HSE06 with spin–orbit coupling run on AgMgF3 (R-3c), hole-type charge carriers (remark: The holes are so heavy that they may hop rather than move in bands, which the calculation assumes) finished: Seebeck coefficient S at T = 900 K and doping concentration 1e+18 cm⁻³ = 949 μV/K, Seebeck coefficient S at T = 900 K and doping concentration 1e+19 cm⁻³ = 751 μV/K, Seebeck coefficient S at T = 900 K and doping concentration 1e+20 cm⁻³ = 552 μV/K, Seebeck coefficient S at T = 900 K and doping concentration 1e+21 cm⁻³ = 354 μV/K
HSE06 with spin–orbit coupling run on CsAu2F7 (C2/c), electron carriers finished: Seebeck coefficient S at T = 900 K and doping concentration 1e+18 cm⁻³ = -788 μV/K, Seebeck coefficient S at T = 900 K and doping concentration 1e+19 cm⁻³ = -589 μV/K, Seebeck coefficient S at T = 900 K and doping concentration 1e+20 cm⁻³ = -390 μV/K, Seebeck coefficient S at T = 900 K and doping concentration 1e+21 cm⁻³ = -187 μV/K
r2SCAN with spin–orbit coupling run on ordered AgGe0.5Si0.5Te2 (Fmm2), electron carriers (remark: The undoped crystal's own electrons and holes change the coefficient by 10 μV/K or more up to 10¹⁸ per cm³ at 300 K, up to 10¹⁹ at 600 K and up to 10¹⁹ at 900 K, and the second set's often at heavier doping and lower temperature too. Those values hang on the gap, and on giving electrons and holes the same relaxation time. r2SCAN usually makes a gap too narrow. HSE06 gives these bands a gap of 0.41 eV) finished: Seebeck coefficient S at T = 900 K and doping concentration 1e+18 cm⁻³ = -42 μV/K, Seebeck coefficient S at T = 900 K and doping concentration 1e+19 cm⁻³ = -87 μV/K, Seebeck coefficient S at T = 900 K and doping concentration 1e+20 cm⁻³ = -170 μV/K
HSE06 with spin–orbit coupling run on BeAl2SiN4 (I-42m), electron carriers finished: Seebeck coefficient S at T = 900 K and doping concentration 1e+18 cm⁻³ = -556 μV/K, Seebeck coefficient S at T = 900 K and doping concentration 1e+19 cm⁻³ = -361 μV/K, Seebeck coefficient S at T = 900 K and doping concentration 1e+20 cm⁻³ = -193 μV/K
HSE06 with spin–orbit coupling run on ordered CaHf0.5Ti0.5O3 (P21/c), hole-type charge carriers finished: Seebeck coefficient S at T = 900 K and doping concentration 1e+18 cm⁻³ = 865 μV/K, Seebeck coefficient S at T = 900 K and doping concentration 1e+19 cm⁻³ = 667 μV/K, Seebeck coefficient S at T = 900 K and doping concentration 1e+20 cm⁻³ = 470 μV/K, Seebeck coefficient S at T = 900 K and doping concentration 1e+21 cm⁻³ = 282 μV/K
r2SCAN with spin–orbit coupling run on HfZnPN (R-3m), electron carriers (remark: The undoped crystal's own electrons and holes change the coefficient by 10 μV/K or more up to 10¹⁹ per cm³ at 600 K and up to 10²⁰ at 900 K, and the second set's often at heavier doping and lower temperature too. Those values, of which some even have their sign reversed, hang on the gap, and on giving electrons and holes the same relaxation time. r2SCAN usually makes a gap too narrow. HSE06 gives these bands a gap of 0.78 eV) finished: Seebeck coefficient S at T = 900 K and doping concentration 1e+18 cm⁻³ = 63 μV/K, Seebeck coefficient S at T = 900 K and doping concentration 1e+19 cm⁻³ = -25 μV/K, Seebeck coefficient S at T = 900 K and doping concentration 1e+20 cm⁻³ = -259 μV/K, Seebeck coefficient S at T = 900 K and doping concentration 1e+21 cm⁻³ = -104 μV/K
r2SCAN with spin–orbit coupling run on Pd3Ga7 (Im-3m), electron carriers (remark: The undoped crystal's own electrons and holes change the coefficient by 10 μV/K or more up to 10²¹ per cm³ at 300 K, up to 10²¹ at 600 K and up to 10²¹ at 900 K, and the second set's often at heavier doping and lower temperature too. Those values, of which some even have their sign reversed, hang on the overlap, and on giving electrons and holes the same relaxation time. HSE06 gives these bands no gap) finished: Seebeck coefficient S at T = 900 K and doping concentration 1e+18 cm⁻³ = 5 μV/K, Seebeck coefficient S at T = 900 K and doping concentration 1e+19 cm⁻³ = 5 μV/K, Seebeck coefficient S at T = 900 K and doping concentration 1e+20 cm⁻³ = 5 μV/K, Seebeck coefficient S at T = 900 K and doping concentration 1e+21 cm⁻³ = 7 μV/K
r2SCAN with spin–orbit coupling run on Ca2NBr (R-3m), electron carriers finished: Seebeck coefficient S at T = 900 K and doping concentration 1e+18 cm⁻³ = -685 μV/K, Seebeck coefficient S at T = 900 K and doping concentration 1e+19 cm⁻³ = -486 μV/K, Seebeck coefficient S at T = 900 K and doping concentration 1e+20 cm⁻³ = -291 μV/K, Seebeck coefficient S at T = 900 K and doping concentration 1e+21 cm⁻³ = -119 μV/K
r2SCAN with spin–orbit coupling run on SrPtGe (P213), hole-type charge carriers (remark: The undoped crystal's own electrons and holes change the coefficient by 10 μV/K or more up to 10²¹ per cm³ at 300 K, up to 10²¹ at 600 K and up to 10²¹ at 900 K, and the second set's often at heavier doping and lower temperature too. Those values hang on the overlap, and on giving electrons and holes the same relaxation time. HSE06 gives these bands no gap) finished: Seebeck coefficient S at T = 900 K and doping concentration 1e+18 cm⁻³ = 21 μV/K, Seebeck coefficient S at T = 900 K and doping concentration 1e+19 cm⁻³ = 21 μV/K, Seebeck coefficient S at T = 900 K and doping concentration 1e+20 cm⁻³ = 21 μV/K, Seebeck coefficient S at T = 900 K and doping concentration 1e+21 cm⁻³ = 21 μV/K
HSE06 with spin–orbit coupling run on Li2BeH4 (P21/c), hole-type charge carriers finished: Seebeck coefficient S at T = 900 K and doping concentration 1e+18 cm⁻³ = 787 μV/K, Seebeck coefficient S at T = 900 K and doping concentration 1e+19 cm⁻³ = 589 μV/K, Seebeck coefficient S at T = 900 K and doping concentration 1e+20 cm⁻³ = 391 μV/K, Seebeck coefficient S at T = 900 K and doping concentration 1e+21 cm⁻³ = 196 μV/K
r2SCAN with spin–orbit coupling run on Sc2SiO4(CO3) (P-1), hole-type charge carriers (remark: The holes are so heavy that they may hop rather than move in bands, which the calculation assumes) finished: Seebeck coefficient S at T = 900 K and doping concentration 1e+18 cm⁻³ = 802 μV/K, Seebeck coefficient S at T = 900 K and doping concentration 1e+19 cm⁻³ = 603 μV/K, Seebeck coefficient S at T = 900 K and doping concentration 1e+20 cm⁻³ = 404 μV/K, Seebeck coefficient S at T = 900 K and doping concentration 1e+21 cm⁻³ = 202 μV/K
r2SCAN with spin–orbit coupling run on CaIn2P2 (P63/mmc), hole-type charge carriers (remark: The undoped crystal's own electrons and holes change the coefficient by 10 μV/K or more up to 10¹⁸ per cm³ at 900 K, and the second set's often at heavier doping and lower temperature too. Those values hang on the gap, and on giving electrons and holes the same relaxation time. r2SCAN usually makes a gap too narrow) finished: Seebeck coefficient S at T = 900 K and doping concentration 1e+18 cm⁻³ = 445 μV/K, Seebeck coefficient S at T = 900 K and doping concentration 1e+19 cm⁻³ = 304 μV/K, Seebeck coefficient S at T = 900 K and doping concentration 1e+20 cm⁻³ = 128 μV/K
HSE06 with spin–orbit coupling run on ordered Ba0.5Sr0.5As3 (Cm), hole-type charge carriers finished: Seebeck coefficient S at T = 900 K and doping concentration 1e+18 cm⁻³ = -3 μV/K, Seebeck coefficient S at T = 900 K and doping concentration 1e+19 cm⁻³ = 13 μV/K, Seebeck coefficient S at T = 900 K and doping concentration 1e+20 cm⁻³ = 110 μV/K
r2SCAN with spin–orbit coupling run on ZnIn2Se4 (I-4), electron carriers finished: Seebeck coefficient S at T = 900 K and doping concentration 1e+18 cm⁻³ = -401 μV/K, Seebeck coefficient S at T = 900 K and doping concentration 1e+19 cm⁻³ = -213 μV/K, Seebeck coefficient S at T = 900 K and doping concentration 1e+20 cm⁻³ = -78 μV/K
HSE06 with spin–orbit coupling run on ZnWO4 (P21/c), electrons finished: Seebeck coefficient S at T = 900 K and doping concentration 1e+18 cm⁻³ = -636 μV/K, Seebeck coefficient S at T = 900 K and doping concentration 1e+19 cm⁻³ = -438 μV/K, Seebeck coefficient S at T = 900 K and doping concentration 1e+20 cm⁻³ = -242 μV/K, Seebeck coefficient S at T = 900 K and doping concentration 1e+21 cm⁻³ = -67 μV/K
HSE06 with spin–orbit coupling run on SrLa2S2F4 (I4/mmm), electrons finished: Seebeck coefficient S at T = 900 K and doping concentration 1e+18 cm⁻³ = -572 μV/K, Seebeck coefficient S at T = 900 K and doping concentration 1e+19 cm⁻³ = -374 μV/K, Seebeck coefficient S at T = 900 K and doping concentration 1e+20 cm⁻³ = -182 μV/K
r2SCAN with spin–orbit coupling run on Cs2NaInF6 (Fm-3m), electrons finished: Seebeck coefficient S at T = 900 K and doping concentration 1e+18 cm⁻³ = -566 μV/K, Seebeck coefficient S at T = 900 K and doping concentration 1e+19 cm⁻³ = -368 μV/K, Seebeck coefficient S at T = 900 K and doping concentration 1e+20 cm⁻³ = -182 μV/K
HSE06 with spin–orbit coupling run on In2TeSe4 (I4/m), electron carriers finished: Seebeck coefficient S at T = 900 K and doping concentration 1e+18 cm⁻³ = -579 μV/K, Seebeck coefficient S at T = 900 K and doping concentration 1e+19 cm⁻³ = -382 μV/K, Seebeck coefficient S at T = 900 K and doping concentration 1e+20 cm⁻³ = -199 μV/K, Seebeck coefficient S at T = 900 K and doping concentration 1e+21 cm⁻³ = -90 μV/K
r2SCAN with spin–orbit coupling run on wurtzstannite Cu2HgGeS4, electron carriers (remark: The undoped crystal's own electrons and holes change the coefficient by 10 μV/K or more up to 10¹⁸ per cm³ at 600 K and up to 10¹⁹ at 900 K, and the second set's often at heavier doping and lower temperature too. Those values hang on the gap, and on giving electrons and holes the same relaxation time. r2SCAN usually makes a gap too narrow. HSE06 gives these bands a gap of 1.18 eV) finished: Seebeck coefficient S at T = 900 K and doping concentration 1e+18 cm⁻³ = -175 μV/K, Seebeck coefficient S at T = 900 K and doping concentration 1e+19 cm⁻³ = -174 μV/K, Seebeck coefficient S at T = 900 K and doping concentration 1e+20 cm⁻³ = -83 μV/K
r2SCAN with spin–orbit coupling run on CdS (R3m), hole-type charge carriers finished: Seebeck coefficient S at T = 900 K and doping concentration 1e+18 cm⁻³ = 738 μV/K, Seebeck coefficient S at T = 900 K and doping concentration 1e+19 cm⁻³ = 540 μV/K, Seebeck coefficient S at T = 900 K and doping concentration 1e+20 cm⁻³ = 343 μV/K, Seebeck coefficient S at T = 900 K and doping concentration 1e+21 cm⁻³ = 158 μV/K
HSE06 with spin–orbit coupling run on BaIrIn4 (Pmma), holes finished: Seebeck coefficient S at T = 900 K and doping concentration 1e+18 cm⁻³ = 13 μV/K, Seebeck coefficient S at T = 900 K and doping concentration 1e+19 cm⁻³ = 13 μV/K, Seebeck coefficient S at T = 900 K and doping concentration 1e+20 cm⁻³ = 13 μV/K, Seebeck coefficient S at T = 900 K and doping concentration 1e+21 cm⁻³ = 11 μV/K
HSE06 with spin–orbit coupling run on (H3O)LiSO4 (Pna21), hole-type charge carriers (remark: The holes are so heavy that they may hop rather than move in bands, which the calculation assumes) finished: Seebeck coefficient S at T = 900 K and doping concentration 1e+18 cm⁻³ = 864 μV/K, Seebeck coefficient S at T = 900 K and doping concentration 1e+19 cm⁻³ = 665 μV/K, Seebeck coefficient S at T = 900 K and doping concentration 1e+20 cm⁻³ = 467 μV/K, Seebeck coefficient S at T = 900 K and doping concentration 1e+21 cm⁻³ = 268 μV/K
r2SCAN with spin–orbit coupling run on alpha-Mg2C3, electron carriers finished: Seebeck coefficient S at T = 900 K and doping concentration 1e+18 cm⁻³ = -634 μV/K, Seebeck coefficient S at T = 900 K and doping concentration 1e+19 cm⁻³ = -436 μV/K, Seebeck coefficient S at T = 900 K and doping concentration 1e+20 cm⁻³ = -244 μV/K, Seebeck coefficient S at T = 900 K and doping concentration 1e+21 cm⁻³ = -90 μV/K
HSE06 with spin–orbit coupling run on ZrMo2O8 (C2/c), electron carriers finished: Seebeck coefficient S at T = 900 K and doping concentration 1e+18 cm⁻³ = -749 μV/K, Seebeck coefficient S at T = 900 K and doping concentration 1e+19 cm⁻³ = -551 μV/K, Seebeck coefficient S at T = 900 K and doping concentration 1e+20 cm⁻³ = -355 μV/K, Seebeck coefficient S at T = 900 K and doping concentration 1e+21 cm⁻³ = -173 μV/K